Calculated properties

We ran DFT-PBEsol on the Fe-Co-Ni compound FeCoNi<sub>2</sub> (P4/mmm) and found that its unit cell volume (4 atoms) is 42.37 Å³.
When UTi<sub>2</sub>N<sub>2</sub> (uranium titanium nitride) (P-3m1) is calculated with DFT-r2SCAN, the unit cell volume (5 atoms) is 65.75 Å³.
When the Ti-Pd compound Ti<sub>2</sub>Pd<sub>3</sub> (Cmcm) is calculated with MEAM (force field), the unit cell volume (Z = 4) is 305.2 Å³.
We ran MACE-MPA-0+D3(BJ) (machine-learned potential) on Ga3AlInN5 (P2/m, monoclinic) and found that its unit cell volume is 197.0 Å³, its number of formula units Z is 2 and its volume per atom is 9.850 Å³.
When CaI2 (P-3m1) is calculated with DFT-r2SCAN, the unit cell volume (3 atoms) is 128.1 Å³.
When CaAlAsO (P6<sub>3</sub>mc) is calculated with DFT-r2SCAN, the unit cell volume is 148.3 Å³, the number of atoms in the cell is 8 and the volume per atom is 18.54 Å³.
When barium dititanate (BaTi<sub>2</sub>O<sub>5</sub>) (Pnma) is calculated with r2SCANh, the unit cell volume (32 atoms) is 437.8 Å³ and the volume per atom is 13.68 Å³.
When ytterbium titanate (Yb<sub>2</sub>Ti<sub>2</sub>O<sub>7</sub>) (Fd-3m) is calculated with r2SCAN0, the unit cell volume (Z = 8) is 989.1 Å³.
We ran DFT (LDA) on HgSn<sub>2</sub>ZnSe<sub>4</sub> (mercury tin zinc selenide) (C2/m) and found that its unit cell volume is 362.9 Å³ and its number of formula units Z is 2.
We ran EAM (force field) on the W-Mo-Cu-Al compound WMoCuAl<sub>5</sub> (P4/mmm) and found that its unit cell volume is 129.3 Å³ and its number of formula units Z is 1.
When NaBaYWO<sub>6</sub> (F-43m) is calculated with DFT-HSE06, the unit cell volume (40 atoms) is 568.5 Å³.
When KTaSi2O7 (P4bm) is calculated with DFT-r2SCAN, the unit cell volume (44 atoms) is 617.3 Å³.
When Rh<sub>3</sub>Sn<sub>2</sub>Ge (rhodium tin germanide) (P-62m) is calculated with DFT-r2SCAN, the unit cell volume is 112.2 Å³ and the number of atoms in the cell is 6.
When MgCoP (magnesium cobalt phosphide) (P4/nmm) is calculated with DFT-r2SCAN, the unit cell volume (Z = 2) is 82.74 Å³ and the volume per atom is 13.79 Å³.
We ran DFT-r2SCAN on Sc<sub>2</sub>CoAl<sub>4</sub>Ge<sub>2</sub> (scandium cobalt aluminum germanide) (I4/mmm) and found that its unit cell volume (Z = 2) is 302.3 Å³.
When Cs<sub>3</sub>Rb<sub>2</sub>CuSb<sub>2</sub> (cesium rubidium copper antimonide) (R-3m) is calculated with DFT-HSE06, the unit cell volume (hexagonal axes) is 1031 Å³ and the number of atoms in the cell is 24.